V$_2$CuAl [I4/mmm, No. 139]; r²SCAN; volume per atom 13.4 Å³ per atom
AgAlGe$_2$O$_6$ [C2/c, No. 15]; r²SCAN; ν of the strongest IR band 844 cm-1; integrated IR intensity (strongest peak) 1118 km/mol; total IR intensity 6132 km/mol; frequency of the highest polar LO mode 1035 cm-1